Sr2Mn(BO3)2 [C2/m], at 300 K
functional: r²SCAN+U
phonon frequency below which 50% of the heat is carried for a grain size of 100 nm: 78 cm^-1
phonon frequency below which 90% of the heat is carried for a grain size of 100 nm: 242 cm^-1

LiLa2SbO6 [P21/c], at 300 K
functional: r²SCAN
phonon frequency below which 50% of the heat is carried for a grain size of 100 nm: 57 cm^-1
phonon frequency below which 90% of the heat is carried for a grain size of 100 nm: 210 cm^-1

double perovskite Sr2GdNbO6, at T = 300 K
functional: r²SCAN
phonon frequency below which 50% of the heat is carried for a grain size of 100 nm: 69 cm^-1
phonon frequency below which 90% of the heat is carried for a grain size of 100 nm: 212 cm^-1

half-Heusler GdPdBi, at T = 600 K
functional: r²SCAN+rVV10
phonon frequency below which 50% of the heat is carried for a grain size of 100 nm: 62 cm^-1
phonon frequency below which 90% of the heat is carried for a grain size of 100 nm: 113 cm^-1

Cu2Mg11O13 [C2/m, #12], at T = 300 K
functional: r²SCAN
phonon frequency below which 50% of the heat is carried for a grain size of 100 nm: 175 cm^-1
phonon frequency below which 90% of the heat is carried for a grain size of 100 nm: 378 cm^-1

LaPS [Pnma, #62], at T = 600 K
functional: r²SCAN
phonon frequency below which 50% of the heat is carried for a grain size of 100 nm: 86 cm^-1
phonon frequency below which 90% of the heat is carried for a grain size of 100 nm: 230 cm^-1

CaAl4O7 [C2/c, #15], at T = 600 K
functional: r²SCAN
phonon frequency below which 50% of the heat is carried for a grain size of 100 nm: 101 cm^-1
phonon frequency below which 90% of the heat is carried for a grain size of 100 nm: 500 cm^-1

BeO [F-43m], at 600 K
functional: r²SCAN
phonon frequency below which 50% of the heat is carried for a grain size of 100 nm: 429 cm^-1
phonon frequency below which 90% of the heat is carried for a grain size of 100 nm: 596 cm^-1

Sr3SnSe4 [Pmm2, #25], at T = 300 K
functional: r²SCAN+rVV10
phonon frequency below which 50% of the heat is carried for a grain size of 100 nm: 79 cm^-1
phonon frequency below which 90% of the heat is carried for a grain size of 100 nm: 138 cm^-1

BeSnSb2 [I-42d], at 600 K
functional: r²SCAN+rVV10
phonon frequency below which 50% of the heat is carried for a grain size of 100 nm: 53 cm^-1
phonon frequency below which 90% of the heat is carried for a grain size of 100 nm: 110 cm^-1

Nd2O2S [P-3m1, #164], at T = 600 K
functional: r²SCAN
phonon frequency below which 50% of the heat is carried for a grain size of 100 nm: 82 cm^-1
phonon frequency below which 90% of the heat is carried for a grain size of 100 nm: 172 cm^-1

GePO3F [P21/c], at 300 K
functional: r²SCAN+rVV10
phonon frequency below which 50% of the heat is carried for a grain size of 100 nm: 59 cm^-1
phonon frequency below which 90% of the heat is carried for a grain size of 100 nm: 274 cm^-1

Mg2MnAl3S8 [R-3m], at 600 K
functional: r²SCAN
phonon frequency below which 50% of the heat is carried for a grain size of 100 nm: 75 cm^-1
phonon frequency below which 90% of the heat is carried for a grain size of 100 nm: 224 cm^-1

Cu2In2Te3S [C2, #5], at T = 300 K
functional: r²SCAN+rVV10
phonon frequency below which 50% of the heat is carried for a grain size of 100 nm: 41 cm^-1
phonon frequency below which 90% of the heat is carried for a grain size of 100 nm: 81 cm^-1

MnPdTiSe4 [Cm], at 300 K
functional: r²SCAN
phonon frequency below which 50% of the heat is carried for a grain size of 100 nm: 48 cm^-1
phonon frequency below which 90% of the heat is carried for a grain size of 100 nm: 139 cm^-1

HoAsSe [Pnma], at 300 K
functional: r²SCAN
phonon frequency below which 50% of the heat is carried for a grain size of 100 nm: 88 cm^-1
phonon frequency below which 90% of the heat is carried for a grain size of 100 nm: 153 cm^-1

RbBe2P3O10 [C2/c, #15], at T = 300 K
functional: r²SCAN
phonon frequency below which 50% of the heat is carried for a grain size of 100 nm: 100 cm^-1
phonon frequency below which 90% of the heat is carried for a grain size of 100 nm: 427 cm^-1

VBSe3 [R-3, #148], at T = 600 K
functional: r²SCAN+rVV10
phonon frequency below which 50% of the heat is carried for a grain size of 100 nm: 61 cm^-1
phonon frequency below which 90% of the heat is carried for a grain size of 100 nm: 144 cm^-1

Bi2MnTe4 [R-3m], at 300 K
functional: r²SCAN+rVV10
phonon frequency below which 50% of the heat is carried for a grain size of 100 nm: 38 cm^-1
phonon frequency below which 90% of the heat is carried for a grain size of 100 nm: 91 cm^-1

VFeRuAl [F-43m, #216], at T = 300 K
functional: r²SCAN
phonon frequency below which 50% of the heat is carried for a grain size of 100 nm: 159 cm^-1
phonon frequency below which 90% of the heat is carried for a grain size of 100 nm: 287 cm^-1

ZnS [P3m1], at 300 K
functional: r²SCAN
phonon frequency below which 50% of the heat is carried for a grain size of 100 nm: 74 cm^-1
phonon frequency below which 90% of the heat is carried for a grain size of 100 nm: 140 cm^-1

LaGeS3 [P21/c, #14], at T = 600 K
functional: r²SCAN
phonon frequency below which 50% of the heat is carried for a grain size of 100 nm: 39 cm^-1
phonon frequency below which 90% of the heat is carried for a grain size of 100 nm: 92 cm^-1

Gd2O2Te [I4/mmm, #139], at T = 600 K
functional: r²SCAN
phonon frequency below which 50% of the heat is carried for a grain size of 100 nm: 107 cm^-1
phonon frequency below which 90% of the heat is carried for a grain size of 100 nm: 421 cm^-1